First-principles data

Q: What does PBE+U give for spinel trinickel tetrasulfide?
A: The unit cell volume is 941.4 Å³ and the number of formula units Z is 8.

Task: estimate the PBEsol result for CaIn2Ge2 (space group C2/m).
Answer: conventional cell volume (10 atoms) 244.1 Å³

Q: What does PBE give for Ag3Bi2SbSe6 (space group P-3m1)?
A: The conventional cell volume (12 atoms) is 298.3 Å³.

Q: What does r2SCAN+rVV10 give for Cu2TiTe3 (space group C2/m)?
A: The unit-cell volume is 557.8 Å³, the number of atoms in the cell is 24 and the volume per atom is 23.24 Å³.

Q: What does PBEsol give for Mn2PI (space group R-3m) (remark: not the ground state)?
A: The unit cell volume (hexagonal axes) is 208.0 Å³ and the number of formula units Z is 3.

Task: estimate the r2SCAN+D3(BJ) result for CaPt2ZnSn (space group #129).
Answer: unit cell volume (10 atoms) 198.0 Å³

Q: What does PET-OMat-S (machine-learned potential) give for ordered ZnS0.8Te0.2 (space group #119)?
A: The cell volume is 438.3 Å³ and the number of atoms in the cell is 20.

Task: estimate the r2SCAN+SOC result for AuIn2 (space group #140).
Answer: conventional cell volume 264.6 Å³ and number of atoms in the cell 12

Q: What does r2SCAN give for Sc6Ge2BiSe3 (space group #12)?
A: The cell volume V is 525.6 Å³ and the number of formula units Z is 2.

Q: What does LDA give for Ti2Br5I (space group Amm2)?
A: The unit cell volume is 434.4 Å³ and the number of atoms in the cell is 16.

Q: What does MACE-MPA-0 (machine-learned potential) give for vanadium pentoxide (V2O5) (space group #65)?
A: The conventional cell volume (Z = 2) is 167.5 Å³ and the volume per atom is 11.97 Å³.

Q: What does r2SCAN give for Rh2TlPb (space group #225)?
A: The volume of the conventional unit cell (16 atoms) is 291.8 Å³.

Q: What does r2SCAN give for Mg2NiGe2 (space group #12)?
A: The unit cell volume is 335.8 Å³, the number of atoms in the cell is 20 and the volume per atom is 16.79 Å³.

Task: estimate the SevenNet-0 (machine-learned potential) result for Co4C2AsCl (space group P-6m2) (remark: doubtful: it relaxed to a cell whose proportions differ from the given one's by over 8%).
Answer: conventional cell volume (8 atoms) 89.63 Å³ and volume per atom 11.20 Å³

Q: What does r2SCAN give for VGeSi (space group #22)?
A: The unit cell volume is 323.8 Å³ and the number of formula units Z is 8.

Q: What does PET-MAD-S 1.6 (machine-learned potential) give for Cu15Al4 (space group #123)?
A: The volume of the unit cell (19 atoms) is 234.6 Å³.